DFT results

compound & space group & case & method & remark & result \\
\hline
iridium(III) selenide (Ir$_{2}$Se$_{3}$) & R-3c, rhombohedral & electron carriers & r2SCAN+SOC & The undoped crystal's own electrons and holes change the coefficient by 10 μV/K or more up to 10¹⁸ per cm³ at 600 K and up to 10²⁰ at 900 K, and the second set's often at heavier doping and lower temperature too. Those values, of which some even have their sign reversed, hang on the gap, and on giving electrons and holes the same relaxation time. r2SCAN usually makes a gap too narrow. HSE06 gives these bands a gap of 1.07 eV & (PF/τ)_max (300 K, abs(S) ≥ 100 μV/K) 16 ×10¹⁰ W/(m K² s) \\
perovskite barium zirconium sulfide & - & hole transport & r2SCAN+SOC & The undoped crystal's own electrons and holes change the coefficient by 10 μV/K or more up to 10¹⁸ per cm³ at 900 K, and the second set's often at heavier doping and lower temperature too. Those values hang on the gap, and on giving electrons and holes the same relaxation time. r2SCAN usually makes a gap too narrow. HSE06 gives these bands a gap of 1.75 eV & maximum power factor divided by relaxation time at room temperature 21 ×10¹⁰ W/(m K² s); maximum power factor divided by relaxation time at 600 K 40 ×10¹⁰ W/(m K² s); maximum power factor divided by relaxation time at 900 K 50 ×10¹⁰ W/(m K² s) \\
Sn$_{2}$Te$_{5}$ & C2/m, monoclinic & electron carriers & r2SCAN+SOC & The undoped crystal's own electrons and holes change the coefficient by 10 μV/K or more up to 10¹⁸ per cm³ at 300 K, up to 10¹⁹ at 600 K and up to 10²⁰ at 900 K, and the second set's often at heavier doping and lower temperature too. Those values, of which some even have their sign reversed, hang on the gap, and on giving electrons and holes the same relaxation time. r2SCAN usually makes a gap too narrow. HSE06 gives these bands a gap of 0.32 eV & (PF/τ)_max (300 K, abs(S) ≥ 100 μV/K) 2.1 ×10¹⁰ W/(m K² s) \\
hexagonal lanthanum(III) chloride & - & hole transport & r2SCAN+SOC & - & maximum power factor divided by relaxation time at room temperature 13 ×10¹⁰ W/(m K² s); maximum power factor divided by relaxation time at 600 K 22 ×10¹⁰ W/(m K² s); maximum power factor divided by relaxation time at 900 K 27 ×10¹⁰ W/(m K² s) \\
CaHfB$_{2}$O$_{6}$ & R-3, rhombohedral & electron carriers & r2SCAN+SOC & - & maximum power factor divided by relaxation time at room temperature 15 ×10¹⁰ W/(m K² s); maximum power factor divided by relaxation time at 600 K 27 ×10¹⁰ W/(m K² s); maximum power factor divided by relaxation time at 900 K 29 ×10¹⁰ W/(m K² s) \\
BiCa$_{4}$SbO & I4mm, tetragonal & electron carriers & HSE06+SOC & - & maximum power factor divided by relaxation time at room temperature 4.3 ×10¹⁰ W/(m K² s); maximum power factor divided by relaxation time at 600 K 15 ×10¹⁰ W/(m K² s); maximum power factor divided by relaxation time at 900 K 30 ×10¹⁰ W/(m K² s) \\
Ti$_{2}$In$_{2}$O$_{7}$ & C2/m, monoclinic & hole transport & r2SCAN+SOC & - & maximum power factor divided by relaxation time at room temperature 33 ×10¹⁰ W/(m K² s); maximum power factor divided by relaxation time at 600 K 43 ×10¹⁰ W/(m K² s); maximum power factor divided by relaxation time at 900 K 44 ×10¹⁰ W/(m K² s) \\
terbium oxyhydroxide (TbO(OH)) & P2$_{1}$/m, monoclinic & electron carriers & r2SCAN+SOC & - & maximum power factor divided by relaxation time at room temperature 3.2 ×10¹⁰ W/(m K² s); maximum power factor divided by relaxation time at 600 K 12 ×10¹⁰ W/(m K² s); maximum power factor divided by relaxation time at 900 K 26 ×10¹⁰ W/(m K² s) \\
TaCu$_{3}$Se$_{3}$S & R3m, rhombohedral & hole transport & r2SCAN+SOC & - & maximum power factor divided by relaxation time at room temperature 13 ×10¹⁰ W/(m K² s); maximum power factor divided by relaxation time at 600 K 36 ×10¹⁰ W/(m K² s); maximum power factor divided by relaxation time at 900 K 53 ×10¹⁰ W/(m K² s) \\
Zn$_{2}$SrAs$_{2}$ & P-3m1, trigonal & hole transport & r2SCAN+SOC & The undoped crystal's own electrons and holes change the coefficient by 10 μV/K or more up to 10¹⁹ per cm³ at 900 K, and the second set's often at heavier doping and lower temperature too. Those values hang on the gap, and on giving electrons and holes the same relaxation time. r2SCAN usually makes a gap too narrow. HSE06 gives these bands a gap of 1.05 eV & maximum power factor divided by relaxation time at 900 K 31 ×10¹⁰ W/(m K² s) \\
TaAs2 & C2/m & electrons & HSE06+SOC & - & maximum power factor divided by relaxation time at room temperature 9.1 ×10¹⁰ W/(m K² s); maximum power factor divided by relaxation time at 600 K 28 ×10¹⁰ W/(m K² s); maximum power factor divided by relaxation time at 900 K 45 ×10¹⁰ W/(m K² s) \\
Ga$_{4}$Sb$_{3}$As & I-42m, tetragonal & hole transport & r2SCAN+SOC & The undoped crystal's own electrons and holes change the coefficient by 10 μV/K or more up to 10¹⁸ per cm³ at 600 K and up to 10¹⁹ at 900 K, and the second set's often at heavier doping and lower temperature too. Those values, of which some even have their sign reversed, hang on the gap, and on giving electrons and holes the same relaxation time. r2SCAN usually makes a gap too narrow. HSE06 gives these bands a gap of 0.73 eV & (PF/τ)_max (300 K, abs(S) ≥ 100 μV/K) 4.3 ×10¹⁰ W/(m K² s); (PF/τ)_max (600 K, abs(S) ≥ 100 μV/K) 15 ×10¹⁰ W/(m K² s); (PF/τ)_max (900 K, abs(S) ≥ 100 μV/K) 36 ×10¹⁰ W/(m K² s) \\